DFT results

Cs2TiI5Br (space group I4mm, #107)
functional: r2SCAN+rVV10
n(Br 4p) per atom summed over filled states: 5.4
DOS-weighted average of E − E_VBM over occupied Br 4p states: -2.43 eV